| compound | space group | lab value | theory | E_f [eV atom⁻¹] |
|---|---|---|---|---|
| Cu2Te4W | I-42m, tetragonal | - | PBE | 0.0 |
| Al4Ba | I4/mmm, tetragonal | formation enthalpy = -28 kcal/mol (298 K) | r2SCAN | -0.3 |